Crystal	Symmetry	Functional	Permittivity at 633 nm (ε1)	Permittivity at 633 nm (ε2)
GdRh₃Si₂	P6/mmm, No. 191	r2SCAN	-0.04	18
Hf₄Pd	I4/mmm, No. 139	r2SCAN	-2.8	19
Sc₄AgGaAl₂	R-3m, No. 166	r2SCAN	0.91	22
HfRhCu	Cmcm, No. 63	r2SCAN	-1.7	20
HfAuB	Cmcm, No. 63	r2SCAN	6.1	20
La4BiPTe2	P2/m	r²SCAN+rVV10	8.0	4.5
Ba₂Au₆InGa	C2/m, No. 12	r2SCAN	-8.3	16
Ca₂IrZn₃	R-3m, No. 166	r2SCAN	-9.6	17
Ti₈ON₄	P-4m2, No. 115	r2SCAN	-4.8	18
Nb₆Mo₅Ge	Immm, No. 71	r2SCAN	-0.59	34
Au₇GeBi₂	P-4m2, No. 115	r2SCAN	-16	21
RhPd₂Pt	P6₃/mmc, No. 194	r2SCAN	-22	22